Computed values

Q: What does r2SCAN meta-GGA give for Nb2MnRh5 (Pbam, no. 55)?
A: The volume of the unit cell (Z = 2) is 234.1 Å³.

Task: estimate the BEEF-vdW result for RhPdZnAl (P4mm, no. 99).
Answer: volume of the unit cell 56.99 Å³ and number of formula units Z 1

Task: estimate the r2SCAN meta-GGA result for W31N48 (Amm2).
Answer: volume of the unit cell (158 atoms) 1727 Å³

Q: What does r2SCAN+rVV10 give for CsCl·2H2O (P4mm)?
A: The volume of the unit cell is 118.9 Å³ and the number of atoms in the cell is 8.

Task: estimate the N12 result for AsTe3 (P4/mmm, no. 123).
Answer: volume of the unit cell 112.9 Å³ and number of formula units Z 1

Task: estimate the vdW-DF-C09 result for Hg4S2SeTe (I-42m).
Answer: volume of the unit cell 461.3 Å³, number of formula units Z 2 and volume per atom 28.83 Å³

Q: What does PET-OMat-S (machine-learned potential) give for FeRu3Co2Ni2 (Fmm2, no. 42)?
A: The volume of the unit cell (Z = 4) is 385.4 Å³.

Q: What does r2SCAN+D3(BJ) give for SiNH6F (R3m) (remark: doubtful: two programs disagree under rev-vdW-DF2)?
A: The volume of the unit cell (hexagonal axes, Z = 3) is 262.6 Å³ and the volume per atom is 9.726 Å³.

Task: estimate the r2SCAN meta-GGA result for hexagonal FeSe (P63/mmc).
Answer: volume of the unit cell 70.72 Å³ and number of atoms in the cell 4

Task: estimate the DFT-LDA result for NbMoN2 (Pmm2, no. 25).
Answer: volume of the unit cell (Z = 1) 40.34 Å³

Task: estimate the r2SCAN meta-GGA result for LaMg3As3 (R-3, no. 148).
Answer: volume of the unit cell (hexagonal axes) 1083 Å³ and number of atoms in the cell 42

Task: estimate the SevenNet-0 (machine-learned potential) result for ZnTa3B8 (P6/mmm, no. 191).
Answer: volume of the unit cell 111.0 Å³ and number of formula units Z 1

Q: What does r2SCAN+rVV10 give for Rb4NaVWO4F8 (Cm, no. 8)?
A: The volume of the unit cell is 583.3 Å³ and the number of formula units Z is 2.

Q: What does HSE06+D3 give for CsAuO (I4/mmm, no. 139)?
A: The volume of the unit cell is 613.4 Å³ and the number of formula units Z is 8.

Q: What does r2SCAN meta-GGA give for Cu3Al3Se4S2 (Cm, no. 8)?
A: The volume of the unit cell (24 atoms) is 496.6 Å³ and the volume per atom is 20.69 Å³.

Q: What does r2SCAN meta-GGA give for LaYRh4 (F-43m, no. 216)?
A: The volume of the unit cell (24 atoms) is 435.8 Å³.